* γ-Mg2SiO4: r2SCAN+rVV10 bulk modulus 195 GPa [experimental value: bulk modulus = 185 GPa (ringwoodite)]
* Ba2LaNbO6 in C2/m, Ba 3d core level, reference: barium, in space group 229: r2SCAN binding energy relative to the valence band maximum 778.22 eV, core-level shift -2.28 eV, initial-state contribution to the core-level shift -4.05 eV, core-level shift due to final-state effects 1.77 eV
* beta-Mg3As2 in P-3m1: r2SCAN bulk modulus 59 GPa
* MgPd2CuGa2 in P-3m1: r2SCAN free-carrier plasma frequency 7.85 eV, vF,rms 11.0 ×10⁵ m/s, bulk resistivity × electron mean free path 8.93 ×10⁻¹⁶ Ω m², minimum plasma frequency 7.64 eV, largest principal plasma frequency 7.96 eV, ρλ product along the best axis 8.63 ×10⁻¹⁶ Ω m²
* Cs2PrSmS4 in P2/m: r2SCAN+rVV10 effective electron mass in the b direction 0.46 m_e, me* along a 0.48 m_e, me* (⊥ ab) 0.61 m_e
* CaAs2 in Pnma, (010)-oriented surface, 7.6 Å film: PBEsol surface ionization potential (IP) 3.91 eV
* Rb2PaBr2Cl4 in I4/mmm: r2SCAN+rVV10 magnitude of the spin contribution to the protactinium magnetic moment in the presence of SOC 0.85 Bohr magnetons, total spin moment M_spin with spin–orbit coupling (SOC) 0.94 μB per formula unit
* HfTiNbAu in P4mm: r2SCAN interband part of Im ε(ω) at a photon energy of 0.5 eV 68, interband part of Im ε(ω) at a photon energy of 0.75 eV 51, interband part of Im ε(ω) at a photon energy of 1 eV 43, interband part of Im ε(ω) at a photon energy of 1.25 eV 25, interband part of Im ε(ω) at a photon energy of 1.5 eV 22, interband part of Im ε(ω) at a photon energy of 2 eV 19
* CaHfO3 in Cmcm: r2SCAN (remark: has imaginary modes) ε∞ 4.08, refractive index 2.02, refractive index anisotropy (Δn) 0.018, below-bandgap Fresnel reflectance 0.114, electronic polarizability αe 7.78 Å³ per formula unit, highest infrared-active longitudinal optical mode frequency 747 cm-1
* K2Te in P4/nmm: PBEsol computed direct gap Eg,dir 1.854 eV
* Au2Pb3 in P63/mmc, +0.5% biaxial strain in the (0001) plane: vdW-DF volume per atom 30.0 Å³ per atom
* Ba2MnNpS5 in Cmc21: r2SCAN+rVV10 energy offset ΔE to the next same-spin valence band 0.00 eV
* LiLaSn2 in Cmcm, 119Sn Mössbauer parameters: r2SCAN average isomer shift relative to CaSnO3 or SnO2 2.00 mm/s
* InAl3P3N in Pmm2: r2SCAN computed Eg 1.30 eV
* cubic ScS(100) on top of rock-salt HoAs(100): r2SCAN+rVV10 ideal work of separation 0.763 J/m^2, shortest film–substrate distance 2.87 Å, interfacial contact potential -1.28 eV
* AgTaO3 in R-3c, V on Ta's site: r2SCAN with HSE06 band edges (remark: further charges may be stable) charge-state transition level (0/-1) referenced to the VBM 1.94 eV, charge-state transition level (0/-1) under the CBM 1.43 eV, charge-state transition level (-1/-2) referenced to the VBM 2.23 eV, charge-state transition level (-1/-2) under the CBM 1.15 eV, charge-state transition level (-2/-3) referenced to the VBM 3.00 eV
* Pd5Te2 in C2/c: r2SCAN n(Pd 4d) per atom summed over filled states 9.3, EF-referenced center of mass of the occupied Pd 4d partial DOS -2.74 eV, n(Te 5s) per atom summed over filled states 1.7, EF-referenced center of mass of the occupied Te 5s partial DOS -12.40 eV, n(Te 5p) per atom summed over filled states 3.9, EF-referenced center of mass of the occupied Te 5p partial DOS -4.74 eV
* NiAgBi2 in P-3m1: PET-OMat-S (machine-learned potential) formation enthalpy 0.02 eV/atom
* PbMgCdO4 in Imma: r2SCAN n(Pb 6s) per atom summed over filled states 0.9, VBM-referenced center of mass of the occupied Pb 6s partial DOS -6.58 eV, n(Pb 6p) per atom summed over filled states 0.9, VBM-referenced center of mass of the occupied Pb 6p partial DOS -2.97 eV, n(Cd 4d) per atom summed over filled states 9.9, VBM-referenced center of mass of the occupied Cd 4d partial DOS -6.04 eV
* CaInF5 in C2/c: r2SCAN formation energy relative to the convex hull 32 meV/atom, cohesive energy 4.66 eV/atom, crystal density 3.68 g/cc
* ScIn3AlN5 in Imm2, +3% biaxial strain in the (001) plane, other dimensions held: r2SCAN computed direct gap Eg,dir 0.784 eV
* Ga2Al4O8(O2) in Pnnm: r2SCAN (remark: has imaginary modes) largest imaginary phonon frequency -40 cm-1, phonon cutoff frequency 961 cm-1
* Yb2Ru2O7 pyrochlore, (111)-oriented surface, terminated by 3 O over YbRu3 and, on the other side, terminated by 3 O over O: r2SCAN mean surface excess energy per unit area 1.28 J/m^2, average of the principal surface stresses (mean of both faces, tension positive) 2.2 N/m
* (TaxRu1−x)2O5 (x = 0.625) in C2/c, random mixed crystal: r2SCAN mean absolute spin magnetic moment within Ru atomic spheres 1.22 Bohr magnetons, mean absolute spin magnetic moment within O atomic spheres 0.07 Bohr magnetons